{"compound": "HfTiNbPt", "space_group": "P4mm", "method": "r2SCAN", "electric field gradient Vzz at Hf [×10²¹ V/m²]": 6.54, "hafnium electric field gradient (EFG) asymmetry parameter": 0.00, "absolute value of the nuclear quadrupole coupling constant of hafnium [MHz]": 533, "highest Hf NQR frequency [MHz]": 114, "electric field gradient Vzz at Ti [×10²¹ V/m²]": 1.39, "titanium electric field gradient (EFG) asymmetry parameter": 0.00}
{"compound": "Sr2IrGa", "space_group": "R3m, rhombohedral", "method": "r²SCAN+rVV10", "electric field gradient Vzz at Ga [×10²¹ V/m²]": 11.7, "gallium electric field gradient (EFG) asymmetry parameter": 0.00, "absolute value of the nuclear quadrupole coupling constant of gallium [MHz]": 48.2, "highest Ga NQR frequency [MHz]": 24.1}
{"compound": "CuMnInSe3", "space_group": "Cm, monoclinic", "method": "r²SCAN+rVV10", "electric field gradient Vzz at Cu [×10²¹ V/m²]": 1.92, "copper electric field gradient (EFG) asymmetry parameter": 0.86, "absolute value of the nuclear quadrupole coupling constant of copper [MHz]": 10.2, "highest Cu NQR frequency [MHz]": 5.69, "electric field gradient Vzz at Mn [×10²¹ V/m²]": 1.21, "manganese electric field gradient (EFG) asymmetry parameter": 0.80}
{"compound": "Ag7CoF12", "space_group": "P-1", "method": "r²SCAN+U", "electric field gradient Vzz at Co [×10²¹ V/m²]": 19.3, "cobalt electric field gradient (EFG) asymmetry parameter": 0.36, "absolute value of the nuclear quadrupole coupling constant of cobalt [MHz]": 196, "highest Co NQR frequency [MHz]": 41.5}
{"compound": "La5Ir2AgIn2", "space_group": "P4/mbm, tetragonal", "method": "r2SCAN", "electric field gradient Vzz at Ag [×10²¹ V/m²]": -1.86, "silver electric field gradient (EFG) asymmetry parameter": 0.00, "electric field gradient Vzz at In [×10²¹ V/m²]": 6.15, "indium electric field gradient (EFG) asymmetry parameter": 0.18, "absolute value of the nuclear quadrupole coupling constant of indium [MHz]": 115, "highest In NQR frequency [MHz]": 19.1}
{"compound": "Ni2Rh5Pt", "space_group": "I4/mmm", "method": "r2SCAN", "electric field gradient Vzz at Ni [×10²¹ V/m²]": -0.67, "absolute value of the nuclear quadrupole coupling constant of nickel [MHz]": 2.62, "highest Ni NQR frequency [MHz]": 1.32}
{"compound": "Sr6Si5N2", "space_group": "Pmmn, orthorhombic", "method": "r2SCAN", "electric field gradient Vzz at N [×10²¹ V/m²]": 1.61, "nitrogen electric field gradient (EFG) asymmetry parameter": 0.71, "absolute value of the nuclear quadrupole coupling constant of nitrogen [MHz]": 0.795, "highest N NQR frequency [MHz]": 0.737}
{"compound": "CsCdZnF6", "space_group": "Imma", "method": "r2SCAN", "electric field gradient Vzz at Cs [×10²¹ V/m²]": -1.46, "cesium electric field gradient (EFG) asymmetry parameter": 0.62, "absolute value of the nuclear quadrupole coupling constant of cesium [MHz]": 0.121, "highest Cs NQR frequency [MHz]": 0.025, "electric field gradient Vzz at Cd [×10²¹ V/m²]": 4.86, "cadmium electric field gradient (EFG) asymmetry parameter": 0.09}
{"compound": "Cr2RhB2", "space_group": "Immm, orthorhombic", "method": "r2SCAN", "electric field gradient Vzz at B [×10²¹ V/m²]": -0.49, "boron electric field gradient (EFG) asymmetry parameter": 0.07, "absolute value of the nuclear quadrupole coupling constant of boron [MHz]": 0.478, "highest B NQR frequency [MHz]": 0.239}
{"compound": "Sc2CoCuSn2", "space_group": "P3m1, trigonal", "method": "r2SCAN", "electric field gradient Vzz at Co [×10²¹ V/m²]": 6.23, "cobalt electric field gradient (EFG) asymmetry parameter": 0.06, "absolute value of the nuclear quadrupole coupling constant of cobalt [MHz]": 63.3, "highest Co NQR frequency [MHz]": 13.6, "electric field gradient Vzz at Cu [×10²¹ V/m²]": -0.37, "copper electric field gradient (EFG) asymmetry parameter": 0.15}
{"compound": "C5H11ClN4O", "space_group": "P21", "method": "r²SCAN+rVV10", "electric field gradient Vzz at O [×10²¹ V/m²]": -16.7, "oxygen electric field gradient (EFG) asymmetry parameter": 0.95, "absolute value of the nuclear quadrupole coupling constant of oxygen [MHz]": 10.3, "highest O NQR frequency [MHz]": 2.75, "electric field gradient Vzz at Cl [×10²¹ V/m²]": -3.10, "chlorine electric field gradient (EFG) asymmetry parameter": 0.51}
{"compound": "HfSiTe", "space_group": "P4/nmm, tetragonal", "method": "r²SCAN+rVV10", "electric field gradient Vzz at Te [×10²¹ V/m²]": -2.16, "tellurium electric field gradient (EFG) asymmetry parameter": 0.00}
{"compound": "MgZr3NiIr2Al2", "space_group": "Amm2, orthorhombic", "method": "r2SCAN", "electric field gradient Vzz at Mg [×10²¹ V/m²]": 0.51, "magnesium electric field gradient (EFG) asymmetry parameter": 0.74, "absolute value of the nuclear quadrupole coupling constant of magnesium [MHz]": 2.44, "highest Mg NQR frequency [MHz]": 0.673, "electric field gradient Vzz at Ni [×10²¹ V/m²]": 2.50, "nickel electric field gradient (EFG) asymmetry parameter": 0.50}
{"compound": "Y2RhSi3", "space_group": "P6/mmm, hexagonal", "method": "r2SCAN", "electric field gradient Vzz at Rh [×10²¹ V/m²]": 12.1, "rhodium electric field gradient (EFG) asymmetry parameter": 0.00, "electric field gradient Vzz at Si [×10²¹ V/m²]": -2.04, "silicon electric field gradient (EFG) asymmetry parameter": 0.37}
{"compound": "C10H14N2O8P2Zn2", "space_group": "P21/c", "method": "r²SCAN+rVV10", "electric field gradient Vzz at N [×10²¹ V/m²]": -6.25, "nitrogen electric field gradient (EFG) asymmetry parameter": 0.15, "absolute value of the nuclear quadrupole coupling constant of nitrogen [MHz]": 3.09, "highest N NQR frequency [MHz]": 2.43, "electric field gradient Vzz at Zn [×10²¹ V/m²]": -1.19, "zinc electric field gradient (EFG) asymmetry parameter": 0.87}
{"compound": "AuScO2", "space_group": "R-3m", "method": "r2SCAN", "electric field gradient Vzz at Sc [×10²¹ V/m²]": 4.51, "scandium electric field gradient (EFG) asymmetry parameter": 0.00, "absolute value of the nuclear quadrupole coupling constant of scandium [MHz]": 24.0, "highest Sc NQR frequency [MHz]": 5.14, "electric field gradient Vzz at O [×10²¹ V/m²]": 7.57, "oxygen electric field gradient (EFG) asymmetry parameter": 0.00}